First-principles data

r2SCAN+rVV10 run on Ba2Sc2Bi2As (#139) finished: Bi 6p electron count per atom (filled states) = 4.5, normalized first moment of the occupied Bi 6p projected density of states about E_F = -2.60 eV, As 4s electron count per atom (filled states) = 1.6, normalized first moment of the occupied As 4s projected density of states about E_F = -11.56 eV, As 4p electron count per atom (filled states) = 4.3, normalized first moment of the occupied As 4p projected density of states about E_F = -3.64 eV